{"formula": "MgZnNiPtS4", "sg": "P4/nmm", "xc": "r²SCAN+rVV10", "unit cell volume [Å³]": 258.2, "number of formula units Z": 2, "volume per atom [Å³]": 16.14}
{"formula": "α-Ta5Si3", "sg": "I4/mcm", "xc": "r2SCAN", "unit cell volume (Z = 4) [Å³]": 505.3}
{"formula": "MoMnAl", "sg": "No. 107", "xc": "LAK", "volume of the conventional unit cell [Å³]": 82.80, "number of atoms in the cell": 6}
{"formula": "Na₂FeO₄", "sg": "No. 63", "xc": "r2SCAN", "volume of the unit cell (28 atoms) [Å³]": 374.4}